Computed values

Formula & Symmetry & Method & Remark & Result \\
\hline
glassy Zn–Ga–O (30.4 at.% Zn, 15.7 at.% Ga and 53.9 at.% O) & - & r2SCAN+rVV10 & a learned potential made the glass & density 5.333 g/cm³; Young's modulus 91.085 GPa; mean coordination of the cations 4.241; mean bond length 1.949 Å; formation energy -1.711 eV/atom \\
PtAlGe & #216 & r2SCAN & - & density 9.40 g/cm³; cohesive energy 5.07 eV/atom; states at Fermi level 0.342 per eV per atom \\